First-principles data

compound, space group, functional, result
MoNb4Sb4, I4/m, DFT (r2SCAN), abs(C_Q) for Mo 2.70 MHz; highest Mo NQR frequency 0.809 MHz; V_zz(Sb) -16.6 ×10²¹ V/m²; EFG asymmetry (Sb) 0.57; abs(C_Q) for Sb 218 MHz; highest Sb NQR frequency 61.8 MHz
RuMoTi6, I4/mmm, DFT (r2SCAN), abs(C_Q) for Ru 17.0 MHz; highest Ru NQR frequency 5.10 MHz